Q: What does r2SCAN+rVV10 give for SnCa3Cl8 [R-3m, #166]?
A: The energy above hull is 41 meV/atom, the cohesive energy is 4.09 eV/atom, the density is 2.61 g/cm³ and the formation energy with spin-orbit coupling is -2.366 eV/atom.

Q: What does r2SCAN give for InCa6O8 [Fm-3m, #225]?
A: The vibrational free energy (50 K) is 53 meV/atom, the vibrational free energy (100 K) is 52 meV/atom, the vibrational free energy (200 K) is 43 meV/atom, the vibrational free energy (298 K) is 26 meV/atom, the vibrational free energy (600 K) is -67 meV/atom and the vibrational free energy (1000 K) is -247 meV/atom.

Task: estimate the r2SCAN result for Ni3YP2 [C2/m, #12].
Answer: permittivity at 633 nm (ε1) 0.86 and permittivity at 633 nm (ε2) 16

Q: What does r2SCAN give for Pt8Fe2Nb [C2/m, #12]?
A: The plasma frequency is 2.84 eV, the rms Fermi velocity is 2.66 ×10⁵ m/s, the resistivity times mean free path is 18.3 ×10⁻¹⁶ Ω m², the lowest plasma frequency is 2.64 eV, the highest plasma frequency is 2.97 eV and the resistivity times mean free path along best axis is 15.4 ×10⁻¹⁶ Ω m².